DFT results

compound  space group  case  method  remark  result
monoclinic HfO$_2$  -  Mg$_\text{Hf}$–Nb$_\text{Hf}$ center  PBE0  the host may rearrange around Mg_Hf–Nb_Hf(+1)  binding energy (positive if they attract) (Mg_Hf(0) + Nb_Hf(+1) → Mg_Hf–Nb_Hf(+1)) 0.24 eV
Gd$_3$RhAl$_3$Ge$_2$  P-62m  -  r2SCAN  -  resistivity times mean free path along worst axis 39.8 ×10⁻¹⁶ Ω m²; spin polarisation of current 52 %
In$_{0.875}$Al$_{0.125}$As$_{0.25}$P$_{0.75}$/In$_{0.5625}$Ga$_{0.4375}$As$_{0.5625}$P$_{0.4375}$ heterostructure on InP(110)  -  -  HSE06 + SOC  -  electron barrier from the first layer into the second -0.215 eV; hole barrier from the first layer into the second -0.244 eV; calculated first layer's gap 1.348 eV; calculated second layer's gap 0.889 eV
C7H5CuN6S  P21/c  -  r2SCAN + SOC  -  r2SCAN gap with the coupling 0.76 eV
Fm-3m MgS(100) deposited on Pcca BiGaO$_3$(100), fit 2  -  -  r2SCAN+rVV10  -  work of separation 0.851 J/m²; shortest distance across 2.06 Å; interface dipole 1.01 eV
KNa$_2$In$_3$Cl$_6$  C2/m  -  r2SCAN+rVV10  -  electron effective mass 1.10 m_e
Na$_2$Li$_2$Cd$_2$Se$_3$S  C2  -  r2SCAN  -  lowest optical phonon at the zone centre (negative if imaginary) -49.82 cm⁻¹; mean electronic relative permittivity 4.909; long-wavelength refractive index (mean over directions) 2.216
HfTaNiP  P2$_1$/m  -  r2SCAN  -  shear modulus 114 GPa; Young's modulus 289 GPa; Poisson ratio 0.27; density 12.3 g/cm³; hydrostatic bulk modulus 209 GPa; universal anisotropy index 0.36
Ca$_2$Mg$_5$Zn$_4$  Immm  -  r2SCAN  -  interband ε2 (3 eV) 6.2; interband ε2 (5 eV) 2.4
BaMg13  Fm-3c  -  r2SCAN  -  states at the Fermi level 0.29 per eV per atom
Heusler LiNi$_2$Ge  -  -  r2SCAN  -  highest phonon energy 58 meV
TaV2 on diamond(111)  -  -  r2SCAN  -  interface energy 2.01 J/m²